DFT results

Q: What does r2SCAN meta-GGA give for rhombohedral strontium zirconium phosphide SrZrP2 (space group R-3m)?
A: The ε′(633 nm) is 3.5 and the imaginary part of the dielectric function at 633 nm is 14.

Task: estimate the r2SCAN meta-GGA result for tetragonal Mo-Pd-Zn compound MoPd9Zn2 (space group P4/mmm).
Answer: ε′(633 nm) -11 and imaginary part of the dielectric function at 633 nm 28